Simulation summary

Task: estimate the r²SCAN result for La4RhH12 (Im-3m).
Answer: conventional cell volume (Z = 2) 400.2 Å³

Task: estimate the vdW-DF result for CsAlSi (P6₃/mmc).
Answer: conventional cell volume (6 atoms) 206.5 Å³

Q: What does GGA-PBEsol give for MgCuSn (F4̄3m)?
A: The unit cell volume is 233.2 Å³ and the number of formula units Z is 4.

Task: estimate the PET-MAD-S 1.6 (machine-learned potential) result for ordered Ga₀.₂₅Al₀.₇₅P₀.₂₅Sb₀.₇₅ (Cm).
Answer: cell volume V (16 atoms) 430.4 Å³

Task: estimate the r²SCAN result for Y₃Zn₁₁ (Immm).
Answer: cell volume V (Z = 2) 487.8 Å³

Q: What does r²SCAN give for Nb₂Ga₃ (Fdd2)?
A: The unit cell volume is 638.0 Å³, the number of formula units Z is 8 and the volume per atom is 15.95 Å³.

Q: What does GGA-PBEsol give for CdHgSe₂ (P3m1)?
A: The volume of the conventional unit cell is 114.2 Å³, the number of formula units Z is 1 and the volume per atom is 28.55 Å³.

Task: estimate the r²SCAN result for VO (Cmcm).
Answer: unit cell volume 155.8 Å³, number of atoms in the cell 16 and volume per atom 9.740 Å³

Task: estimate the GGA-PBEsol result for CaNiAuSi₂ (I4̄m2).
Answer: cell volume 166.7 Å³, number of formula units Z 2 and volume per atom 16.67 Å³

Q: What does HSE06 give for LiBaSb (P4/nmm)?
A: The cell volume V is 185.5 Å³, the number of atoms in the cell is 6 and the volume per atom is 30.91 Å³.

Task: estimate the r²SCAN+D4+SOC result for ordered K₀.₅Li₀.₅F (R3̄m).
Answer: volume of the unit cell (hexagonal axes) 240.0 Å³, number of atoms in the cell 12 and volume per atom 20.00 Å³

Task: estimate the GGA-PBEsol result for Mg₃BeC₂ (Pn3̄m).
Answer: unit cell volume (12 atoms) 140.9 Å³

Q: What does GGA-PBE give for PrNiIn₄ (Cmcm)?
A: The unit cell volume (24 atoms) is 555.1 Å³.

Task: estimate the r²SCAN+rVV10 result for w-boron nitride.
Answer: volume of the unit cell 23.60 Å³ and number of atoms in the cell 4

Q: What does vdW-DF2 give for CaMg2Ni2 (I4/mmm)?
A: The volume of the conventional unit cell (10 atoms) is 198.8 Å³.

Task: estimate the r²SCAN result for LaY₁₄Zr (P4/mmm).
Answer: unit cell volume (Z = 1) 528.2 Å³

Task: estimate the r²SCAN+D3(BJ) result for C48H20I4 (P-1).
Answer: volume of the conventional unit cell (72 atoms) 811.6 Å³ and volume per atom 11.27 Å³

Q: What does GGA-PBEsol give for CaCuO2 (P4/mmm)?
A: The cell volume V is 46.12 Å³ and the number of atoms in the cell is 4.

Q: What does r²SCAN+U+rVV10 give for VSbO₄Se (P2₁)?
A: The unit cell volume is 488.0 Å³ and the number of formula units Z is 4.

Task: estimate the SOGGA result for FeCoTe₂ (P3̄m1).
Answer: cell volume V 65.50 Å³ and number of atoms in the cell 4

Q: What does GGA-PBE give for Cd₂SeTe (R3m)?
A: The unit cell volume (hexagonal axes) is 395.0 Å³ and the number of formula units Z is 3.

Q: What does GGA-PBEsol give for Ru₂Co₁₁NiZn₂ (I4/mmm)?
A: The conventional cell volume (Z = 2) is 350.7 Å³.

Q: What does MACE-MPA-0 (machine-learned potential) give for Ni₆GeAl (P4/mmm)?
A: The unit cell volume is 90.91 Å³, the number of formula units Z is 1 and the volume per atom is 11.36 Å³.

Q: What does r²SCAN give for MgPdAs (I4/mmm)?
A: The cell volume is 226.1 Å³ and the number of formula units Z is 4.